Calculated properties

Ti2AuC MAX phase
functional: PBEsol+DMFT
electronic heat capacity coefficient γ: 10.716 mJ/(mol K²)

Ta4CoSi [I422, No. 97]
functional: PBEsol+DMFT
electronic heat capacity coefficient γ: 15.864 mJ/(mol K²)

MoIr4Al3 [P4/mmm]
functional: PBEsol+DMFT
electronic heat capacity coefficient γ: 17.088 mJ/(mol K²)

LaCoNiP2 [I-4m2, No. 119]
functional: PBEsol+DMFT
electronic heat capacity coefficient γ: 21.885 mJ/(mol K²)

NbMo2Se4Te2 [P-6m2, No. 187], ε = +1.6% along [11-20], all other strain components zero
functional: PBEsol+DMFT
electronic heat capacity coefficient γ: 18.378 mJ/(mol K²)

V3Cu2 [I4/mmm, No. 139]
functional: PBEsol+DMFT
electronic heat capacity coefficient γ: 12.100 mJ/(mol K²)

Ni3Li [Pmm2, No. 25]
functional: PBEsol+DMFT
electronic heat capacity coefficient γ: 43.88 mJ/(mol K²)

anti-CdI2-type Ti2O [P-3m1, No. 164]
functional: PBEsol+DMFT
electronic heat capacity coefficient γ: 2.940 mJ/(mol K²)

TiCo3 [R-3m, No. 166], (0001) surface plane, 6.1-Å-thick slab
functional: PBEsol+DMFT
electronic heat capacity coefficient γ: 43.24 mJ/(mol K²)

Pd5AuIn4 [P4/mmm, No. 123], +1% biaxial strain parallel to (100)
functional: PBEsol+DMFT
electronic heat capacity coefficient γ: 8.20 mJ/(mol K²)

B2 RuGa [Pm-3m, No. 221]
functional: PBEsol+DMFT
electronic heat capacity coefficient γ: 5.336 mJ/(mol K²)

La2Pd4Al3Si [P-4m2]
functional: PBEsol+DMFT
electronic heat capacity coefficient γ: 15.54 mJ/(mol K²)